First-principles data

According to r²SCAN+rVV10, Hf(10-11)/AlSb(110) has a shortest interatomic distance across the interface of 2.77 Å and an interfacial dipole of -0.262 eV.